Calculated properties

At the r²SCAN level, SrCaGe2O6 (C2/c) shows an energy above the convex hull of 63 meV per atom, a cohesive energy of the solid of 5.33 eV atom⁻¹ and a crystallographic density Dx of 4.27 g/cm^3.
At the r²SCAN level, the (112) surface of Co5Ga6 (Immm) shows a surface energy γ of 1.6 J m⁻².
At the LDA level, NiCo3Si8 (Cmmm) (-1.6% biaxial strain in the (001) plane) shows an average volume per atom of 12 Å³ per atom.
At the HSE level, an interstitial copper atom in Hf0.3333O0.6667 glass (⟨…⟩ over sites) (remark: this method missed its lab check; a learned potential made the glass) shows a vertical level position in the gap measured from EV, charge change 0 to +1 of 3.13 eV, an unrelaxed charge transition level, energy below E_CBM, 0 → +1 in the 0 geometry of 2.47 eV, a vertical level position in the gap measured from EV, charge change 0 to -1 of 5.31 eV, an unrelaxed charge transition level, energy below E_CBM, 0 → -1 in the 0 geometry of 0.30 eV, a vertical level position in the gap measured from EV, charge change -1 to 0 of 2.85 eV and an unrelaxed charge transition level, energy below E_CBM, -1 → 0 in the -1 geometry of 2.77 eV.
According to HSE, Fe2Co4NiPtB4 (Amm2) has a net spin moment of 1.0 Bohr magnetons per atom.
According to MS-PBEl, Fe4HfSi3 (P4/mmm) (-3% biaxial strain in the (001) plane) has a strain energy Es of 33.05 meV per atom and a mean in-plane stress σ∥ (positive = tensile) of -15.59 GPa.
At the r2SCAN with HSE06 band edges level, zinc-blende boron nitride shows a p-type pinning level above the valence band edge of -0.36 eV and a depth of the n-type pinning level below EC of 0.08 eV.
According to r²SCAN, LiSbF6 (Fm-3m) has an average electron effective mass of 0.99 m₀.
At the r²SCAN level, Ba6Mg5Ag intermetallic (Cmmm) shows a C11 of 35.1 GPa, a C12 of 4.0 GPa, a C13 of 13.0 GPa, a C22 of 35.5 GPa, a C23 of 13.6 GPa and a C33 of 25.7 GPa.
According to r²SCAN, Y2NbIr4Ge3 (yttrium niobium iridium germanide) (P-4m2) has an unscreened plasma frequency of 2.35 eV, an rms Fermi velocity ⟨v_F²⟩^(1/2) of 2.66 ×10⁵ m/s, a product of electrical resistivity ρ and carrier mean free path λ of 26.1 ×10⁻¹⁶ Ω m², a minimum plasma frequency of 1.48 eV, a largest principal plasma frequency of 2.68 eV and a product of resistivity and electron mean free path along the most favourable axis of 20.4 ×10⁻¹⁶ Ω m².
At the r²SCAN level, Sb2OSe2 (Cmc21) shows an energy above the convex hull of 125 meV per atom, a cohesive energy of the solid of 3.13 eV atom⁻¹, a crystallographic density Dx of 5.79 g/cm^3 and a formation energy per atom including spin-orbit coupling of -0.523 eV atom⁻¹.
According to r²SCAN, Lu7Te (lutetium telluride) (Cmcm) has a principal EFG component Vzz at the Te site of -15.8 ×10²¹ V/m² and a quadrupole asymmetry parameter for tellurium of 0.49.
At the r2SCAN+rVV10 level, YBi3S6 (P21/m) shows a formation enthalpy of -0.9 eV atom⁻¹.
At the r2SCAN+rVV10 level, SrLaAgS3 (Pnma) shows an energy above the convex hull of 37 meV per atom, a cohesive energy of the solid of 5.00 eV atom⁻¹ and a crystallographic density Dx of 4.85 g/cm^3.
At the r2SCAN+U+rVV10 level, RbMnTiCl6 (rubidium manganese titanium chloride) (C2/c) shows an average volume per atom of 29 Å³ per atom.
At the r2SCAN with HSE06 band edges level, interstitial Ta in Na2Ta4O11 (R-3c) (in the growth that favours it most) (remark: further charges may be stable) shows an E_form at the VBM (q = +5) of -14.91 eV, an E_form at the VBM (q = +4) of -11.19 eV, an E_form at the VBM (q = +3) of -7.54 eV and an E_form at the VBM (q = +2) of -3.44 eV.
At the r²SCAN level, Ni4PtAl (C2/m) shows an average volume per atom of 12 Å³ per atom.
At the r²SCAN level, Mg2Pd4InSn intermetallic (R-3m) shows a closest Pd–Sn contact distance of 2.77 Å, a closest Mg–Pd contact distance of 2.78 Å and a closest Pd–In contact distance of 2.79 Å.
At the r²SCAN level, BaRh2Sn (P63/mmc) shows a formation enthalpy of -0.5 eV atom⁻¹.
According to r2SCAN+rVV10 with HSE06 band edges, tetragonal InGaP2(001) [zincblende (100)] on top of tetragonal PbClF(001) has a VBO (InGaP2 − PbClF) of 2.71 eV and a CBO (InGaP2 − PbClF) of 0.203 eV.
At the r²SCAN level, CuAlSeS (I212121) shows a principal EFG component Vzz at the Cu site of -1.57 ×10²¹ V/m², a quadrupole asymmetry parameter for copper of 0.02, a modulus of the copper nuclear quadrupole coupling e²Qq/h of 8.36 MHz, a highest Cu NQR frequency of 4.18 MHz, a principal EFG component Vzz at the Al site of 0.26 ×10²¹ V/m² and a quadrupole asymmetry parameter for aluminum of 0.52.
At the GGA-PBEsol level, BaZrP2 (barium zirconium phosphide) (R-3m) shows a net spin moment of 0.0 Bohr magnetons per atom.
At the MACE-MPA-0 (machine-learned potential) level, Pt6AgAu intermetallic (P4/mmm) (1:1 superlattice) shows a formation enthalpy of 0.1 eV atom⁻¹.
At the r2SCAN+rVV10 level, C15H15Br2NO4 (P-1) shows an average electron effective mass of 18.00 m₀.